Simulation summary

hexagonal scandium chromium carbide ScCrC2 (P63/mmc) by PBE -> mass density 4.86 g/cm3, energy relative to the most stable decomposition products -3 meV per atom, E_coh per atom 6.35 eV atom⁻¹, DOS(EF) 0.46 per eV per atom
tetragonal La2LuTl intermetallic (P4/mmm) by r2SCAN -> mass density 8.95 g/cm3, energy relative to the most stable decomposition products 72 meV per atom, E_coh per atom 3.82 eV atom⁻¹, DOS(EF) 0.88 per eV per atom
trigonal tantalum vanadium carbide TaVC (P3m1) by r2SCAN -> mass density 10.92 g/cm3, energy relative to the most stable decomposition products 53 meV per atom, E_coh per atom 7.32 eV atom⁻¹, DOS(EF) 0.30 per eV per atom
CoCu2AgAu7O2 (P3m1) by r2SCAN+rVV10 -> mass density 15.00 g/cm3, energy relative to the most stable decomposition products 41 meV per atom, E_coh per atom 4.09 eV atom⁻¹, DOS(EF) 0.22 per eV per atom
orthorhombic strontium calcium zirconium oxide SrCaZr2O6 (Pmc21) by r2SCAN -> mass density 5.03 g/cm3, energy relative to the most stable decomposition products 9 meV per atom, E_coh per atom 6.81 eV atom⁻¹
monoclinic CsSbTeSe (Pm) by r2SCAN+rVV10 -> mass density 4.88 g/cm3, energy relative to the most stable decomposition products 47 meV per atom, E_coh per atom 2.89 eV atom⁻¹
CuZn2InSe4 (I-4) by r2SCAN -> mass density 5.49 g/cm3, energy relative to the most stable decomposition products 5 meV per atom, E_coh per atom 3.12 eV atom⁻¹
chalcopyrite BeSiAs2 by PBE -> mass density 4.02 g/cm3, energy relative to the most stable decomposition products -92 meV per atom, E_coh per atom 3.77 eV atom⁻¹
tetragonal ScNbIn2 intermetallic (P4/mmm) by r2SCAN -> mass density 7.44 g/cm3, energy relative to the most stable decomposition products 111 meV per atom, E_coh per atom 4.05 eV atom⁻¹, DOS(EF) 0.63 per eV per atom
cubic TaWNb2 intermetallic (Fm-3m) by PBEsol -> mass density 13.48 g/cm3, average nearest-neighbour interatomic distance 2.803 Å, a 6.474 Å, average of the 8 shortest interatomic distances from the Nb site 2.803 Å
tetragonal In4Sn intermetallic (I4/m) by r2SCAN+rVV10 -> mass density 7.39 g/cm3, E_coh per atom 2.77 eV atom⁻¹, DOS(EF) 0.45 per eV per atom
tetragonal Na3Pd2Hg3 intermetallic (I-42d) by r2SCAN -> mass density 9.20 g/cm3, E_coh per atom 1.83 eV atom⁻¹, DOS(EF) 0.33 per eV per atom
2H-LiTaSe2 (P63/mmc) by r2SCAN -> mass density 7.97 g/cm3, E_coh per atom 4.80 eV atom⁻¹
HfZrPd (Fmmm) by PBE -> mass density 10.33 g/cm3, energy relative to the most stable decomposition products 36 meV per atom, E_coh per atom 5.90 eV atom⁻¹, DOS(EF) 1.24 per eV per atom
trigonal lead mercury fluoride PbHg2F6 (P-3m1) by r2SCAN -> mass density 8.77 g/cm3, energy relative to the most stable decomposition products 8 meV per atom, E_coh per atom 2.93 eV atom⁻¹
cubic lithium hydride Li4H (Pm-3m) by r2SCAN -> mass density 0.63 g/cm3, energy relative to the most stable decomposition products 122 meV per atom, E_coh per atom 1.79 eV atom⁻¹, DOS(EF) 0.38 per eV per atom
Mg4HgS5 (P-3m1) by r2SCAN+rVV10 -> mass density 4.03 g/cm3, energy relative to the most stable decomposition products 55 meV per atom, E_coh per atom 3.69 eV atom⁻¹
orthorhombic Sc3B5C (Amm2) by r2SCAN -> mass density 3.84 g/cm3, E_coh per atom 6.47 eV atom⁻¹, DOS(EF) 0.247 per eV per atom
SrCaSi2P4 (I-4) by r2SCAN -> mass density 2.86 g/cm3, energy relative to the most stable decomposition products 32 meV per atom, E_coh per atom 4.15 eV atom⁻¹
rhombohedral Rh4Si3P (R3) by r2SCAN -> mass density 8.45 g/cm3, energy relative to the most stable decomposition products 178 meV per atom, E_coh per atom 5.54 eV atom⁻¹, DOS(EF) 0.38 per eV per atom
rhombohedral sodium thallium fluoride NaTl3F4 (R-3m) by PBE -> mass density 7.31 g/cm3, energy relative to the most stable decomposition products 62 meV per atom, E_coh per atom 3.38 eV atom⁻¹
monoclinic TaSnO3F (Pc) by r2SCAN+rVV10 -> mass density 6.50 g/cm3, E_coh per atom 6.14 eV atom⁻¹
hexagonal NaZnSb (sodium zinc antimonide) (P63mc) by r2SCAN+rVV10 -> mass density 5.25 g/cm3, energy relative to the most stable decomposition products -62 meV per atom, E_coh per atom 2.27 eV atom⁻¹
trigonal chromium molybdenum chloride CrMoCl6 (P-31m) by PBE -> mass density 2.35 g/cm3, energy relative to the most stable decomposition products 17 meV per atom, E_coh per atom 3.43 eV atom⁻¹
orthorhombic scandium nickel phosphide ScNiP (Pnma) by r2SCAN -> mass density 5.39 g/cm3, E_coh per atom 5.30 eV atom⁻¹, DOS(EF) 0.05 per eV per atom
monoclinic SbF5 (antimony(V) fluoride) (C2/m) by r2SCAN+D4 -> mass density 4.27 g/cm3
Ti4Mn3Fe5 (P-3m1) by r2SCAN -> mass density 6.60 g/cm3, E_coh per atom 4.40 eV atom⁻¹, DOS(EF) 0.54 per eV per atom
orthorhombic sodium zinc sulfide Na2Zn3S4 (Ibam) by r2SCAN+rVV10 -> mass density 3.37 g/cm3, energy relative to the most stable decomposition products 92 meV per atom, E_coh per atom 3.18 eV atom⁻¹
hexagonal hafnium zirconium nitride Hf3Zr5N8 (P-6m2), 38% unlike-species pairs, P-6m2 ordering by r2SCAN -> mass density 9.660 g/cm3, average nearest-neighbour interatomic distance 2.274 Å, a 3.167 Å, lattice constant c 21.85 Å
Ca2MgIr3 (P63/mmc) by r2SCAN -> mass density 10.19 g/cm3, E_coh per atom 4.99 eV atom⁻¹, DOS(EF) 0.903 per eV per atom
orthorhombic RbI3 (rubidium triiodide) (Pnma) by r2SCAN+rVV10 -> mass density 4.52 g/cm3, energy relative to the most stable decomposition products -19 meV per atom, E_coh per atom 2.20 eV atom⁻¹
tetragonal titanium oxide Ti3O (I4/mmm) by r2SCAN -> mass density 4.90 g/cm3, energy relative to the most stable decomposition products 109 meV per atom, E_coh per atom 5.65 eV atom⁻¹, DOS(EF) 0.48 per eV per atom